{"compound": "orthorhombic Mo2IrB2(010) slab", "space_group": "Pnnm, No. 58", "system": "terminated by B over Ir", "method": "r2SCAN meta-GGA", "scalar surface stress ½ Tr f (positive if tensile) [N/m]": 3.3}
{"compound": "CsCuI2Cl6", "space_group": "P-1", "method": "r2SCAN+rVV10", "volume [A^3/atom]": 30.6}
{"compound": "rhombohedral Tl2CaMnCl6", "space_group": "R-3, No. 148", "method": "r2SCAN+U+rVV10", "distance to the convex hull [meV/atom]": 19, "ρ [g/cm^3]": 4.44, "formation energy with SOC [eV per atom]": -1.745}
{"compound": "monoclinic BaInGe2S6", "space_group": "C2/c, No. 15", "method": "r2SCAN+rVV10", "magnitude of the In quadrupole coupling constant [MHz]": 82.0, "In NQR frequency ν_NQR (highest line) [MHz]": 13.3, "principal component of the electric field gradient at the germanium site [×10²¹ V/m²]": 5.53, "(Vxx − Vyy)/Vzz at the Ge site": 0.10, "magnitude of the Ge quadrupole coupling constant [MHz]": 26.2, "Ge NQR frequency ν_NQR (highest line) [MHz]": 4.36}
{"compound": "orthorhombic CoNi3Al2", "space_group": "Pmmm, No. 47", "system": "120-degree spiral spin configuration", "method": "DFT (PBEsol)", "magnetic moment [μ_B/atom]": 0.00}
{"compound": "tetragonal AgAl3As2Te2", "space_group": "P-4m2, No. 115", "method": "r2SCAN+rVV10", "bulk/shear modulus ratio": 2.50, "longitudinal wave velocity [km s⁻¹]": 4.50, "shear-wave speed cs [km s⁻¹]": 2.30, "average sound speed v_avg [km s⁻¹]": 2.58, "Debye temperature [K]": 258, "minimum lattice thermal conductivity κ_min [W/m-K]": 0.57}
{"compound": "cinnabar (mercury(II) sulfide)", "space_group": "P3221, No. 154", "system": "F_S defect, at the defect's most favorable μ limit", "method": "r2SCAN+rVV10 with HSE06 band edges", "defect formation energy ΔHD,q (q = +1, EF = EV) [eV]": -0.36, "defect formation energy ΔHD,q (q = 0, EF = EV) [eV]": 1.48, "defect formation energy ΔHD,q (q = -1, EF = EV) [eV]": 2.34}
{"compound": "triclinic Ba3(VO)2(PO4)4", "space_group": "P-1, No. 2", "method": "r2SCAN meta-GGA", "hole effective mass at 28° from the a* axis [m0]": 3.5, "m*h (8° off [11−1]) [m0]": 5.1, "m*h (4° off [011]) [m0]": 18}
{"compound": "MnSe2", "space_group": "Pnnm", "method": "r2SCAN meta-GGA", "degree of spin polarisation of a current flowing in the best direction [%]": 39, "maximum altermagnetic splitting ΔE_max [eV]": 0.44, "average altermagnetic (AM) splitting of opposite-spin bands [eV]": 0.072, "energy of the lowest non-altermagnetic order relative to the lowest altermagnetic order [meV per magnetic atom]": 21.7}
{"compound": "monoclinic InIBr", "space_group": "C2, No. 5", "method": "HSE06 hybrid DFT", "calculated smallest direct gap [eV]": 3.18, "calculated fundamental gap including spin–orbit effects [eV]": 2.67, "calculated minimum direct band gap with spin-orbit coupling [eV]": 3.11}
{"compound": "monoclinic Tl3NpSb2Te6", "space_group": "C2/m, No. 12", "method": "r2SCAN+rVV10", "distance to the convex hull [meV/atom]": 10, "E_coh [eV per atom]": 3.21, "ρ [g/cm^3]": 7.50, "formation energy with SOC [eV per atom]": -0.439}
{"compound": "monoclinic KNaZnP2O7", "space_group": "P21/c, No. 14", "method": "r2SCAN meta-GGA", "√⟨u_a²⟩ of O at 298 K [Å]": 0.122, "rms displacement of O along the b axis at 298 K [Å]": 0.126, "u_rms of O along c at 298 K [Å]": 0.136}
{"compound": "BaScPuO6", "space_group": "P-31c", "method": "r2SCAN meta-GGA", "enthalpy of formation [eV per atom]": -3.03}
{"compound": "monoclinic C7H7MnN7O", "space_group": "Cc, No. 9", "method": "r2SCAN+rVV10", "dE_g/dP [meV/GPa]": -36.4, "calculated dE_g/d ln V [eV]": 0.60, "calculated derivative of the smallest direct gap with respect to ln V [eV]": 0.99, "d ln M/d ln V": 0.01, "bulk modulus [GPa]": 16.5}
{"compound": "polar orthorhombic hafnium dioxide", "system": "vacancy-mediated S diffusion on the O sublattice, +2 charge state", "method": "r2SCAN meta-GGA", "remark": "this method missed its lab check", "migration energy barrier in the [0 0 1] direction [eV]": 1.59}
{"compound": "monoclinic CsNa2Cl3·2H2O", "space_group": "C2/c, No. 15", "method": "r2SCAN meta-GGA", "√⟨u_a²⟩ of Cl at 298 K [Å]": 0.152, "rms displacement of Cl along the b axis at 298 K [Å]": 0.153, "u_rms of Cl along c at 298 K [Å]": 0.168}
{"compound": "orthorhombic Cs2Mn2Cl7", "space_group": "Cmmm, No. 65", "method": "r2SCAN meta-GGA", "TN [K]": 194, "magnetic ordering temperature in the mean-field approximation [K]": 494, "spin-wave bandwidth [meV]": 102, "maximum magnon propagation speed [km s⁻¹]": 17, "smallest spin wave velocity [km s⁻¹]": 4.6}
{"compound": "TiFeNi6", "space_group": "P4/mmm", "method": "r2SCAN meta-GGA", "magnetic moment [μ_B/atom]": 0.66}
{"compound": "MgBe2P2", "space_group": "P-3m1", "system": "electrons", "method": "HSE06 with spin–orbit coupling", "thermoelectric power at 300 K and a carrier density of 1e+18 cm⁻³ [μV/K]": -404, "thermoelectric power at 300 K and a carrier density of 1e+19 cm⁻³ [μV/K]": -213, "thermoelectric power at 300 K and a carrier density of 1e+20 cm⁻³ [μV/K]": -69}
{"compound": "orthorhombic Mg6GaBi3", "space_group": "Pbam, No. 55", "method": "r2SCAN+rVV10", "maximum ρλ over the transport axes [×10⁻¹⁶ Ω m²]": 167}
{"compound": "tetragonal barium squarate", "space_group": "I4/mcm, No. 140", "method": "r2SCAN meta-GGA", "calculated electronic band gap [eV]": 3.04}
{"compound": "tetragonal AgB2O4", "space_group": "I-42d, No. 122", "method": "r2SCAN meta-GGA", "bulk/shear modulus ratio": 1.85, "longitudinal wave velocity [km s⁻¹]": 7.93, "shear-wave speed cs [km s⁻¹]": 4.44, "average sound speed v_avg [km s⁻¹]": 4.95, "Debye temperature [K]": 687, "minimum lattice thermal conductivity κ_min [W/m-K]": 2.0}
{"compound": "C14 YMg2", "space_group": "P63/mmc, No. 194", "method": "r2SCAN meta-GGA", "root-mean-square displacement of Y along one axis at 0 K [Å]": 0.047, "root-mean-square displacement of Mg along one axis at 0 K [Å]": 0.063}
{"compound": "Sc2O2(SeO3)", "space_group": "P21/c", "method": "r2SCAN meta-GGA", "phonon cut-off frequency ν_max [1/cm]": 910, "maximum ωLO(Γ) [1/cm]": 910, "phonon band center [1/cm]": 374, "Debye temperature from the mean phonon frequency [K]": 718, "largest phonon band gap [1/cm]": 53, "ZPE [meV/atom]": 69.6}